DFT results

Compound & Space group & Method & Remark & Bulk-to-shear modulus ratio & Longitudinal sound velocity v_L [km/s] & v_t [km/s] & v_m [km/s] & Debye temperature (Θ_D) [K] & Glass limit of κ_lat [W/mK] \\
\hline
BaSn4Sb2 & R-3m & r2SCAN+rVV10 & metallic, and in good metals electrons carry most of the heat & 3.44 & 2.59 & 1.18 & 1.33 & 125 & 0.27 \\
ZrPd12In3 & P4/mmm, no. 123 & r2SCAN meta-GGA & metallic, and in good metals electrons carry most of the heat & 3.18 & 4.59 & 2.16 & 2.43 & 287 & 0.78 \\
KPrS2 & R-3m, no. 166 & r2SCAN+rVV10 & - & 1.57 & 4.75 & 2.79 & 3.09 & 303 & 0.62 \\
SrMgPt2Zn2 & P-3m1 & r2SCAN meta-GGA & metallic, and in good metals electrons carry most of the heat & 2.69 & 3.65 & 1.82 & 2.04 & 225 & 0.55 \\
Ta3Al3C & Fd-3m, no. 227 & r2SCAN meta-GGA & metallic, and in good metals electrons carry most of the heat & 1.65 & 5.94 & 3.44 & 3.81 & 466 & 1.2 \\
ZnAlON & Pca2_1, no. 29 & r2SCAN meta-GGA & - & 2.15 & 7.88 & 4.22 & 4.71 & 630 & 1.8 \\
RuIr5 & Cmmm, no. 65 & r2SCAN meta-GGA & metallic, and in good metals electrons carry most of the heat & 1.52 & 5.79 & 3.43 & 3.80 & 468 & 1.2 \\
Ga7Te10 & R32, no. 155 & r2SCAN+rVV10 & - & 1.44 & 2.98 & 1.79 & 1.98 & 187 & 0.37 \\
La5Sc4 & I4/mmm, no. 139 & r2SCAN meta-GGA & metallic, and in good metals electrons carry most of the heat & 1.69 & 3.36 & 1.93 & 2.15 & 201 & 0.40 \\
CsV2OS2 & P4/mmm, no. 123 & r2SCAN meta-GGA & metallic, and in good metals electrons carry most of the heat & 1.43 & 5.14 & 3.09 & 3.42 & 376 & 0.86 \\
SrGeRuO6 & P-31c, no. 163 & r2SCAN meta-GGA & - & 2.68 & 5.66 & 2.82 & 3.17 & 398 & 1.1 \\
TiNbRu & Cmcm, no. 63 & r2SCAN meta-GGA & metallic, and in good metals electrons carry most of the heat & 2.03 & 6.34 & 3.46 & 3.86 & 458 & 1.2 \\